Calculated properties

According to MACE-MPA-0 (machine-learned potential), Ba2HfTe4 (I4/mmm) has a unit-cell volume of 540.3 Å³ and a number of atoms in the cell of 14.

According to MS2, cubic Mg2Ge has a unit-cell volume (12 atoms) of 258.6 Å³ and a volume per atom of 21.55 Å³.

At the r²SCAN+rVV10 level, CsScHf3Te2S6 (P-3m1) shows a unit-cell volume of 399.9 Å³, a number of formula units Z of 1 and a volume per atom of 30.76 Å³.

According to BLYP, ZnSrC2O6 (No. 148) has a unit-cell volume (hexagonal axes, 30 atoms) of 373.7 Å³ and a volume per atom of 12.46 Å³.

According to DFT-PBEsol, Rb2Be8As5P (P2/m) has a unit-cell volume of 277.1 Å³ and a number of formula units Z of 1.

At the DFT-PBEsol level, ZnIr2Sc4 (No. 12) shows a unit-cell volume (14 atoms) of 259.1 Å³.

At the PET-MAD-S 1.6 (machine-learned potential) level, WMo3 (P4/mmm) shows a unit-cell volume of 63.45 Å³ and a number of atoms in the cell of 4.

At the DFT-r2SCAN level, Gd4Ba3O9 (No. 155) shows a unit-cell volume (hexagonal axes) of 850.1 Å³, a number of formula units Z of 3 and a volume per atom of 17.71 Å³.